When ordered LaP0.5As0.5 (R-3m, no. 166) is calculated with r2SCAN, the conventional cell volume (hexagonal axes) is 345.7 Å³, the number of atoms in the cell is 12 and the volume per atom is 28.81 Å³.
We ran r2SCAN on SrPd3Ga2 (P6/mmm, no. 191) and found that its conventional cell volume (Z = 1) is 110.8 Å³ and its volume per atom is 18.46 Å³.
When TlVTe3 (C2221, no. 20) is calculated with r2SCAN, the conventional cell volume (Z = 4) is 607.5 Å³.
When Al2Co3 (R-3m) is calculated with PBEsol, the conventional cell volume (hexagonal axes) is 171.7 Å³ and the number of atoms in the cell is 15.